WTeSe (#187), carriers: holes | PBEsol, with HSE06's band energies | percentage of hole resistivity due to acoustic phonon scattering (rounded to the nearest 5%) 5 % | m*$_{DOS}$,h (HSE06 bands) 0.56 m₀
C₂H₉CoNO₇P₂ (P1̄) | r2SCAN+U+rVV10 | absolute value of the nuclear quadrupole coupling constant of cobalt 90.8 MHz | maximum cobalt nuclear quadrupole resonance (NQR) frequency 18.6 MHz
Cr$_{2}$Ir (#227) | r²SCAN | D(E$_{F}$) 0.63 per eV per atom
MgCN$_{2}$ (#194), under 4.5 GPa | HSE06 | calculated VBM–CBM gap 4.87 eV
I-42d ZnGeAs2(110) on F-43m YNiBi(110) | r2SCAN+rVV10 with HSE06 band edges | valence band step from YNiBi to ZnGeAs$_{2}$ -0.31 eV | conduction band step from YNiBi to ZnGeAs$_{2}$ 0.49 eV
Li3N (Pm-3m), -1% uniaxial strain along [001] | r²SCAN | crystal density 1.010 g cm⁻³ | avg. NN distance r$_{NN}$ 1.924 angstrom | min. N–1NN distance 1.914 angstrom | longest N bond length in the first coordination shell 1.935 angstrom | avg. transverse strain ε$_{T}$ 0.095 % [experiment: unstrained Li3N (P6/mmm): density 1.28 g/cm³]
TiPS (#71) | r²SCAN | imaginary part of the interband dielectric function at 0.5 eV 34 | imaginary part of the interband dielectric function at 0.75 eV 16 | imaginary part of the interband dielectric function at 1 eV 9.9 | imaginary part of the interband dielectric function at 1.25 eV 8.6 | imaginary part of the interband dielectric function at 1.5 eV 11 | imaginary part of the interband dielectric function at 2 eV 13
Zr3CN2 (Immm) | r²SCAN | product of resistivity and electron mean free path along the least favourable axis 12.1 ×10⁻¹⁶ Ω m²
Mg$_{8}$Pt$_{2}$Au (#12) | r²SCAN | C$_{11}$ 76.0 GPa | C$_{12}$ 47.7 GPa | C$_{13}$ 38.7 GPa | C$_{22}$ 121 GPa | C$_{23}$ 64.7 GPa | C$_{33}$ 105 GPa
Zr$_{2}$AgCd (#123) | SOGGA | density of states N(E) averaged over approximately E$_{F}$ ± 0.2 eV 0.936 states/eV per atom | ⟨v$_{F}$⟩ 4.245 10⁵ m/s | G$_{VRH}$ 37.48 GPa | E$_{VRH}$ 100.8 GPa | elastic tensor component C$_{11}$ 123.8 GPa | elastic tensor component C$_{12}$ 95.10 GPa
Sb$_{6}$O$_{5}$F$_{8}$ (#1) | r2SCAN+rVV10 | enthalpy of formation -2.01 eV per atom
Lu$_{2}$Ni$_{4}$InSi$_{3}$ (#115) | GGA-PBEsol | reflectance R at λ = 589 nm 48.92 % | n at 589 nm 2.599 | n at 193 nm 1.546 | optical extinction coefficient at a wavelength of 193 nm 2.229